Computed values

DFT (r2SCAN) predicts that cubic ZnPtSi (F-43m, No. 216) has a cell volume V (12 atoms) of 195.5 Å³. DFT (PBEsol) gives monoclinic Sn2Mg4S3Se3 (Cm, No. 8) a cell volume V of 507.6 Å³ and a number of formula units Z of 2. PBE+U predicts that monoclinic Al3Co5O9F (Pm, No. 6) has a cell volume V of 214.2 Å³ and a number of atoms in the cell of 18. DFT (PBE) predicts that cubic perovskite potassium zinc fluoride (Pm-3m, No. 221) has a cell volume V (5 atoms) of 70.55 Å³ and a volume per atom of 14.11 Å³.